With PBEsol, we obtain for a neutral tin vacancy in cubic UNi2Sn (relative to the pure elements, supercell of 32 atoms) a ΔEf of 3.39 eV.
Calculations on (N2H6)(HPO3F)2 [C2/c] with r2SCAN+rVV10 yield a mean net atomic charge of N from Bader analysis of -0.85 e, a mean net atomic charge of H from Bader analysis of 0.58 e, a mean net atomic charge of P from Bader analysis of 3.90 e, a mean net atomic charge of O from Bader analysis of -1.51 e and a mean net atomic charge of F from Bader analysis of -0.84 e.
Calculations on Ba4PdO6 [R-3c] with r2SCAN yield a lattice vibrational free energy at 50 K of 45 meV atom⁻¹, a lattice vibrational free energy at 100 K of 42 meV atom⁻¹, a lattice vibrational free energy at 200 K of 27 meV atom⁻¹, a lattice vibrational free energy at 298 K of 2 meV atom⁻¹, a lattice vibrational free energy at 600 K of -112 meV atom⁻¹ and a lattice vibrational free energy at 1000 K of -322 meV atom⁻¹.
With r2SCAN, we obtain for CsGeH3 [Pnma] an energy above the convex hull of 0.0 meV atom⁻¹, a cohesive energy per atom of 2.53 eV per atom and a mass density of 3.19 g/cm³.
Calculations on Ti2NbFe [P4/mmm] with r2SCAN yield a ρλ product along the least favorable axis of 15.1 ×10⁻¹⁶ Ω m² and a degree of transport spin polarisation of 5 %.
With revM11, we obtain for Ir2Sb2SeS [P2_1] a calculated E_gap of 6.89 eV.
Calculations on K3AcPu2O9 [C2] with r2SCAN+U yield an average Bader volume of K of 19.3 Å^3, an average Bader volume of Ac of 21.8 Å^3, an average Bader volume of Pu of 14.2 Å^3 and an average Bader volume of O of 16.1 Å^3.
With r2SCAN, we obtain for MgCrIr2 [P4/mmm] a magnitude of the Cr spin magnetic moment with spin-orbit coupling of 2.43 μB.